{"formula": "ferroelectric orthorhombic HfO₂", "case": "complex formed by Y at the Hf position and Y at the Hf position", "xc": "HSE06", "pair binding energy for (Y_Hf–Y_Hf)× from Y_Hf× + Y_Hf× (positive = bound) [eV]": 0.30, "pair binding energy for (Y_Hf–Y_Hf)′′ from Y_Hf′ + Y_Hf′ (positive = bound) [eV]": -0.14}